DFT results

DFT-r2SCAN predicts that Ir2Rh3 in P21/m has a unit cell volume of 139.0 Å³ and a number of atoms in the cell of 10. DFT-PBE predicts that BaZn(SeO3)2 in P21/m has a unit cell volume of 376.6 Å³ and a number of formula units Z of 2. DFT-r2SCAN gives TiVB4 in P6/mmm a unit cell volume (Z = 1) of 48.72 Å³. DFT-r2SCAN predicts that In2Ga2Al3As7 in R3m has a unit cell volume (hexagonal axes, Z = 3) of 1024 Å³ and a volume per atom of 24.39 Å³. PET-OMat-S (machine-learned potential) predicts that Pb4GeS2Se3 in R3m has a unit cell volume (hexagonal axes, Z = 3) of 825.5 Å³ and a volume per atom of 27.52 Å³. DFT-r2SCAN predicts that BaGa2In2O7 in R32 has a unit cell volume (hexagonal axes, 36 atoms) of 723.0 Å³. DFT-PBEsol gives TaTi2SiC4 in P3m1 a unit cell volume (8 atoms) of 100.0 Å³ and a volume per atom of 12.51 Å³. DFT-PBE gives Tl3ClBr2 in P-6m2 a unit cell volume of 223.3 Å³ and a number of formula units Z of 1.